DFT results

tetragonal Sr1 Te2 [I4/mcm, tetragonal] was studied in PBEsol (remark: doubtful: differences from other cells or methods may come from unequal k-meshes, smearings or other settings), where its average linear CTE at 300 K equals 18.09 ppm/°C, its linear thermal expansion coefficient perpendicular to the c axis at 300 K equals 9.148 ppm/°C, its linear thermal expansivity along c at 300 K equals 35.96 ppm/°C and its mode-averaged Grüneisen parameter at T = 300 K equals 1.618.
Within r²SCAN+rVV10, a (011) slab of orthorhombic Cr1 O4 Zn1 [Cmcm, orthorhombic] is found to have a surface ionization energy (IE) calculated with a semilocal XC functional of 8.12 eV and a surface χ (semilocal DFT) of 5.92 eV.
Within r2SCAN, BaSrAg2P2 [P-3m1] (-3.6% biaxial strain in the (0001) plane, other dimensions held) is found to have a min. optical phonon freq. at Γ (imag. as negative) of 84.49 1/cm.
Within r2SCAN, the (110) surface of Cs3TlCu4Ge4Se12 [P4cc] is found to have a surface formation energy of 0.2 J/m².
Within RPA+ on HSE06's orbitals, diffusion of the Al_Sn-Va_Sn complex in O2 Sn1 (rutile, 5- charge state) (remark: The guest and the vacancy have formal charges of one sign, so they may repel, and be kept together only by the definition; this method missed its lab check) is found to have an energy barrier for migration in three dimensions of 2.00 eV.
Within r²SCAN shifted to the HSE06 gap, monoclinic Ag1 In1 O8 W2 [C2/c, monoclinic] is found to have a long-wavelength index of refraction of 2.23, an ε∞ of 4.97, a RI at 589 nm of 2.32, a long-wavelength birefringence of 0.147, a refractive-index anisotropy at 589 nm of 0.175 and a reciprocal dispersive power of 18.
trigonal As1 Ir1 Ni1 O6 [P-31c, trigonal] was studied in r²SCAN+U, where its bulk modulus K equals 165 GPa.
orthorhombic B6 O1 [Cmcm, orthorhombic] was studied in r2SCAN, where its frequency of the highest phonon mode equals 1163 1/cm, its phonon band centre equals 750 1/cm, its Debye temperature from the mean phonon frequency equals 1438 K, its maximum phonon gap width Δω_max equals 43 1/cm, its E_ZPE equals 139.4 meV atom⁻¹ and its mass-specific isochoric heat capacity at 298 K equals 0.872 J g⁻¹ K⁻¹.